First-principles data

Within r2SCAN + spin-orbit coupling, CB electrons in SrLa2O4 (Fd-3m) is found to have a maximum power factor divided by relaxation time at 300 K of 7.8 ×10¹⁰ W/(m K² s), a maximum power factor divided by relaxation time at 600 K of 25 ×10¹⁰ W/(m K² s) and a maximum power factor divided by relaxation time at 900 K of 45 ×10¹⁰ W/(m K² s).